Calculated properties

Calculations on Hf2N2Se [P6_3/mmc] with r2SCAN yield a bulk modulus of 169 GPa. With r2SCAN+rVV10, we obtain for WAs2Te2 [R3m] a bulk modulus of 33 GPa. With r2SCAN, we obtain for InCuAg2S4 [I-4] a bulk modulus of 68 GPa. With r2SCAN, we obtain for Ga2Ni9W [P4/mmm] a bulk modulus of 223 GPa. Calculations on InCuSc2 [P4/mmm] with PBEsol yield a bulk modulus of 85 GPa. Calculations on BeCd2ZnTe4 [I-4] with PBEsol yield a bulk modulus of 48 GPa. With r2SCAN+rVV10, we obtain for BiSF [Pnma] a bulk modulus of 51 GPa. With r2SCAN+rVV10, we obtain for BeBrCl [Ima2] a bulk modulus of 12 GPa.